Calculated properties

r²SCAN predicts that CsCa2Cr2H11 in I4/mmm, No. 139 has a conventional cell volume (32 atoms) of 403.2 Å³.
revPBE+D3 predicts that In4Se3 in Pnnm, No. 58 has a conventional cell volume of 759.6 Å³ and a number of atoms in the cell of 28.
PBE gives SiHfSe4 in Cmmm a conventional cell volume (Z = 2) of 286.2 Å³.
r²SCAN+rVV10 predicts that KVO3 in Pbcm, No. 57 has a conventional cell volume (Z = 4) of 303.8 Å³ and a volume per atom of 15.19 Å³.